DFT results

- β-In0.25Ga1.75O3/β-Al0.75In0.5Ga0.75O3 on β-In0.25Ga1.75O3(010): a dielectric-dependent hybrid with spin–orbit coupling conduction band discontinuity ΔE$_{c}$ (positive if higher in the second layer) 0.240 eV, calculated E$_{g}$(first layer) 4.75 eV, calculated E$_{g}$(second layer) 4.94 eV
- Si$_{0.78125}$Ge$_{0.21875}$–Si$_{0.46875}$Ge$_{0.53125}$ heterointerface, (110) orientation, at the in-plane lattice constant of Si: HSE06 with spin–orbit coupling conduction band discontinuity ΔE$_{c}$ (positive if higher in the second layer) 0.058 eV, valence band discontinuity ΔE$_{v}$ (positive if higher in the first layer) -0.333 eV, calculated E$_{g}$(first layer) 0.938 eV, calculated E$_{g}$(second layer) 0.663 eV